Calculations on Al1 In1 O3 (P63/mmc) with r²SCAN yield a unit-cell volume (Z = 2) of 108.7 Å³ and a volume per atom of 10.87 Å³.